Simulation summary

| compound | symmetry | system | theory | hydrogen adsorption energy E_ads at the HSE06-D4 level [eV] |
|---|---|---|---|---|
| ScTi₄N₆ | No. 63 | (1 3 0) surface | the study of adsorption in HSE06+D4 (starting from r²SCAN's structures) | -0.65 |
| RbSb2Se4 | P-1 | (10-1) surface | the study of adsorption in HSE06+D4 (starting from r²SCAN+rVV10's structures) | 0.76 |